DFT-r2SCAN gives a Mo$_{3}$Ga electrode on a-Al$_{2}$O$_{3}$ (remark: a learned potential made the glass; this method failed a lab check: effective work function on HfO₂) a metal gate effective work function of 4.157 eV.